First-principles data

Within r²SCAN+U, Co35BO36 in Pm is found to have a unit-cell volume of 844.6 Å³, a number of atoms in the cell of 72 and a volume per atom of 11.73 Å³.
Within PBE, MnO3Cl in No. 36 is found to have a unit-cell volume of 473.0 Å³ and a number of formula units Z of 4.
SnPbScI7 in Cm was studied in r²SCAN, where its unit-cell volume (Z = 2) equals 816.3 Å³.
Within GFN1-xTB (tight binding), diamond-cubic Ge in Fd-3m is found to have a unit-cell volume (8 atoms) of 195.1 Å³.
TaSc2Ca3N6 in No. 12 was studied in r²SCAN, where its unit-cell volume equals 303.4 Å³, its number of formula units Z equals 2 and its volume per atom equals 12.64 Å³.
Within r²SCAN, GaNiPdHf in No. 216 is found to have a unit-cell volume (16 atoms) of 240.4 Å³ and a volume per atom of 15.03 Å³.
Within PBEsol, Li2Rb2GeO4 in No. 12 is found to have a unit-cell volume (18 atoms) of 221.4 Å³.
Within r²SCAN, MnNi4Sb in C2/m is found to have a unit-cell volume (Z = 2) of 149.6 Å³.
Within MACE-MPA-0 (machine-learned potential), Y6UO12 in R-3 is found to have a unit-cell volume (hexagonal axes) of 826.9 Å³ and a number of formula units Z of 3.
ScSnF5·H2O in Cm was studied in r²SCAN+rVV10, where its unit-cell volume equals 275.4 Å³ and its number of atoms in the cell equals 20.
Co5MoTa6 in No. 71 was studied in SevenNet-0 (machine-learned potential) (remark: not the ground state), where its unit-cell volume equals 358.8 Å³, its number of atoms in the cell equals 24 and its volume per atom equals 14.95 Å³.
Within HISS, ThCr2Si2-type LaCo2Si2 in I4/mmm is found to have a unit-cell volume (10 atoms) of 156.3 Å³.
Within PBEsol, Cu3Pt2Co2 in No. 107 is found to have a unit-cell volume of 172.0 Å³ and a number of atoms in the cell of 14.
ordered Sr0.5Ca0.5Cl2 in No. 65 was studied in PET-MAD-S 1.6 (machine-learned potential), where its unit-cell volume equals 372.9 Å³, its number of atoms in the cell equals 12 and its volume per atom equals 31.08 Å³.
SnZn3K2As4 in No. 8 was studied in r²SCAN+rVV10, where its unit-cell volume (Z = 2) equals 491.6 Å³.
Al4ZnNi in No. 141 was studied in r²SCAN, where its unit-cell volume (24 atoms) equals 384.0 Å³.
Sc3AlO in Pmmm was studied in HSE03, where its unit-cell volume (5 atoms) equals 85.92 Å³ and its volume per atom equals 17.18 Å³.
Ti4Se5 in No. 87 was studied in GFN1-xTB (tight binding), where its unit-cell volume (Z = 2) equals 356.2 Å³.
orthorhombic NiGe was studied in PBEsol, where its unit-cell volume equals 104.9 Å³ and its number of atoms in the cell equals 8.
SnGeSiN4 in No. 74 was studied in PET-OMat-S (machine-learned potential), where its unit-cell volume (28 atoms) equals 299.5 Å³.
Within rigid-ion Morse (force field), MgZnO2 in P3m1 is found to have a unit-cell volume of 47.37 Å³ and a number of atoms in the cell of 4.
LaBaN in No. 129 was studied in r²SCAN, where its unit-cell volume (Z = 2) equals 193.3 Å³ and its volume per atom equals 32.21 Å³.
Ga3RuCa2 in No. 166 was studied in LDA, where its unit-cell volume (hexagonal axes, 18 atoms) equals 320.9 Å³.
Within MACE-MPA-0 (machine-learned potential), PdCo in No. 166 is found to have a unit-cell volume (hexagonal axes, Z = 3) of 80.74 Å³ and a volume per atom of 13.46 Å³.
Within TPSS, YLiSe2 in No. 123 is found to have a unit-cell volume of 91.53 Å³, a number of formula units Z of 1 and a volume per atom of 22.88 Å³.
SnZrBi2S6 in No. 11 was studied in r²SCAN+rVV10, where its unit-cell volume (20 atoms) equals 474.0 Å³ and its volume per atom equals 23.70 Å³.
Within HSE06, Hf2MoAg in P4/mmm is found to have a unit-cell volume of 77.09 Å³ and a number of formula units Z of 1.
Within PET-MAD-S 1.6 (machine-learned potential), SnZrSe4 in No. 74 is found to have a unit-cell volume (24 atoms) of 648.7 Å³ and a volume per atom of 27.03 Å³.
Within r²SCAN+rVV10, Zn3Ni2Rh in No. 123 is found to have a unit-cell volume of 72.08 Å³ and a number of formula units Z of 1.
Within HSE06, BeK2F4 in No. 216 is found to have a unit-cell volume (Z = 4) of 429.8 Å³ and a volume per atom of 15.35 Å³.
Within r²SCAN, PbAgCs2Cl5 in No. 46 is found to have a unit-cell volume of 1296 Å³ and a number of formula units Z of 4.
Within HSE06, AlIn2BSb4 in No. 38 is found to have a unit-cell volume of 461.6 Å³ and a number of formula units Z of 2.